DFT results

* monoclinic AcBO3 (P21/m): r2SCAN meta-GGA calculated density 6.78 g/cm3, decomposition energy ΔE_d (compound minus competing phases) 16 meV per atom, cohesion energy 7.00 eV atom⁻¹
* rhombohedral Mn2FeMoO6 (R3): r2SCAN meta-GGA calculated density 5.51 g/cm3, cohesion energy 5.30 eV atom⁻¹
* monoclinic Ta2PdSe (C2/m): r2SCAN meta-GGA calculated density 13.13 g/cm3, decomposition energy ΔE_d (compound minus competing phases) 218 meV per atom, cohesion energy 5.98 eV atom⁻¹, D(E_F) 0.48 per eV per atom
* rhombohedral Ba3Pb6As4S15 (R3m): r2SCAN+rVV10 calculated density 5.42 g/cm3, decomposition energy ΔE_d (compound minus competing phases) 28 meV per atom, cohesion energy 3.90 eV atom⁻¹
* tetragonal FeOF (I41md): r2SCAN meta-GGA calculated density 4.63 g/cm3, decomposition energy ΔE_d (compound minus competing phases) 46 meV per atom, cohesion energy 4.86 eV atom⁻¹; vs experiment: FeOF (rutile, P42/mnm): density = 4.53 g/cm³ (directly observed density)
* rhombohedral Sc3AlN4 (R-3m): DFT (PBEsol) calculated density 4.317 g/cm3, ⟨d_NN⟩ 2.176 angstrom, a-axis lattice constant 3.100 angstrom, unit-cell edge length c 30.21 angstrom, avg. NN distance at the Al site (6 neighbors) 2.113 angstrom
* orthorhombic LiAgSe (Fddd): r2SCAN meta-GGA calculated density 5.44 g/cm3, decomposition energy ΔE_d (compound minus competing phases) 14 meV per atom, cohesion energy 3.09 eV atom⁻¹
* tetragonal NaMn2PO (P4mm): r2SCAN meta-GGA calculated density 3.44 g/cm3, decomposition energy ΔE_d (compound minus competing phases) 143 meV per atom, cohesion energy 3.83 eV atom⁻¹
* orthorhombic LuBC (Cmcm): r2SCAN meta-GGA calculated density 9.21 g/cm3, decomposition energy ΔE_d (compound minus competing phases) 34 meV per atom, cohesion energy 6.65 eV atom⁻¹, D(E_F) 0.17 per eV per atom
* monoclinic Hf3Ni3Sb4 (Cm): r2SCAN+rVV10 calculated density 9.50 g/cm3, decomposition energy ΔE_d (compound minus competing phases) 56 meV per atom, cohesion energy 5.19 eV atom⁻¹
* tetragonal ScNi2Si3 (I4/mmm): r2SCAN meta-GGA calculated density 4.87 g/cm3, cohesion energy 5.23 eV atom⁻¹, D(E_F) 0.373 per eV per atom
* orthorhombic Cr2AsP (Pmma): r2SCAN meta-GGA calculated density 5.59 g/cm3, decomposition energy ΔE_d (compound minus competing phases) 29 meV per atom, cohesion energy 3.77 eV atom⁻¹, D(E_F) 0.34 per eV per atom
* orthorhombic Fe2OF3 (Amm2): r2SCAN+U calculated density 4.40 g/cm3, decomposition energy ΔE_d (compound minus competing phases) 29 meV per atom
* tetragonal ScAg2 (I4/mmm): DFT (PBEsol) calculated density 8.015 g/cm3, ⟨d_NN⟩ 2.878 angstrom, a-axis lattice constant 3.503 angstrom, unit-cell edge length c 8.803 angstrom, avg. NN distance at the Ag site (10 neighbors) 2.890 angstrom; vs experiment: a = 3.519, c = 8.992 Å (MoSi2 type)
* tetragonal BaNi2P2 (I4/mmm): DFT (PBE) calculated density 5.67 g/cm3, decomposition energy ΔE_d (compound minus competing phases) -9 meV per atom, cohesion energy 4.48 eV atom⁻¹, D(E_F) 0.72 per eV per atom
* K2TaO3(OH) (Cm): r2SCAN meta-GGA calculated density 5.04 g/cm3, decomposition energy ΔE_d (compound minus competing phases) 8 meV per atom, cohesion energy 5.28 eV atom⁻¹
* wolframite-type InTaO4: r2SCAN meta-GGA calculated density 8.23 g/cm3, decomposition energy ΔE_d (compound minus competing phases) -58 meV per atom, cohesion energy 6.25 eV atom⁻¹
* Ba2HfSiO6 (Fm-3m): r2SCAN meta-GGA calculated density 7.71 g/cm3, decomposition energy ΔE_d (compound minus competing phases) 165 meV per atom, cohesion energy 6.50 eV atom⁻¹
* rhombohedral InSeCl (R3m): r2SCAN+rVV10 calculated density 4.77 g/cm3, decomposition energy ΔE_d (compound minus competing phases) 47 meV per atom, cohesion energy 3.22 eV atom⁻¹; vs experiment: InSeCl (CdCl2 type, R-3m): density = 4.52 g/cm³ (experimental density, not X-ray)
* trirutile-type NiTa2O6: r2SCAN meta-GGA calculated density 8.45 g/cm3, decomposition energy ΔE_d (compound minus competing phases) -32 meV per atom, cohesion energy 6.87 eV atom⁻¹
* monoclinic Sr2CdUO6 (P21/c): r2SCAN meta-GGA calculated density 6.88 g/cm3, decomposition energy ΔE_d (compound minus competing phases) 2 meV per atom, cohesion energy 5.69 eV atom⁻¹
* ZnTe (F-43m): r2SCAN meta-GGA calculated density 5.61 g/cm3, decomposition energy ΔE_d (compound minus competing phases) -402 meV per atom, cohesion energy 2.44 eV atom⁻¹; vs experiment: density = 5645 kg/m³ (sphalerite), cohesive energy = 107 kcal/mol
* triclinic BiAl4Se5 (P1): r2SCAN+rVV10 calculated density 4.55 g/cm3, decomposition energy ΔE_d (compound minus competing phases) 37 meV per atom, cohesion energy 3.89 eV atom⁻¹
* orthorhombic C2ONSF (Pnma): r2SCAN+D4 calculated density 1.88 g/cm3, decomposition energy ΔE_d (compound minus competing phases) 375 meV per atom
* EuPdZn (Pnma): r2SCAN meta-GGA calculated density 8.55 g/cm3, cohesion energy 3.24 eV atom⁻¹, D(E_F) 0.56 per eV per atom
* tetragonal SrAu2Si2 (I4/mmm): DFT (PBE) calculated density 8.82 g/cm3, decomposition energy ΔE_d (compound minus competing phases) -21 meV per atom, cohesion energy 3.87 eV atom⁻¹, D(E_F) 0.32 per eV per atom
* hexagonal LaNi4Ga (P-6m2): r2SCAN meta-GGA calculated density 8.34 g/cm3, decomposition energy ΔE_d (compound minus competing phases) 35 meV per atom, cohesion energy 4.60 eV atom⁻¹, D(E_F) 0.56 per eV per atom
* hexagonal KTaS2 (P63/mmc): r2SCAN meta-GGA calculated density 5.95 g/cm3, decomposition energy ΔE_d (compound minus competing phases) 40 meV per atom, cohesion energy 5.01 eV atom⁻¹
* cubic Ta3Be2SiC (Fd-3m), treated as non-magnetic: r2SCAN meta-GGA calculated density 11.26 g/cm3, cohesion energy 6.68 eV atom⁻¹, D(E_F) 0.329 per eV per atom
* monoclinic Li3AgMoO5 (Cc): r2SCAN+rVV10 calculated density 4.88 g/cm3, decomposition energy ΔE_d (compound minus competing phases) 93 meV per atom, cohesion energy 4.73 eV atom⁻¹
* NaAlS2 (Pna21): r2SCAN+rVV10 calculated density 2.13 g/cm3, decomposition energy ΔE_d (compound minus competing phases) 14 meV per atom, cohesion energy 4.16 eV atom⁻¹
* orthorhombic HfSeS (Pnma): DFT (PBE) calculated density 5.64 g/cm3, decomposition energy ΔE_d (compound minus competing phases) -1 meV per atom, cohesion energy 5.49 eV atom⁻¹